Simulation summary

We ran PBEsol, harmonic on Tb₂GeTe (space group R-3m) and found that its top-to-bottom frequency ratio of the lowest-lying gap in the PBEsol phonon spectrum (1 when there is no gap) is 1.07, its PBEsol zero-point energy is 22.0 meV per atom and its phonon entropy at 298 K calculated with the PBEsol functional is 163.2 J/(mol K).